Calculated properties

ordered GaTe0.5Se0.5 [P3m1], ultrathin sheet, number of layers: 2 by PBEsol+D3(BJ) => cleaving energy 0.52 J m⁻²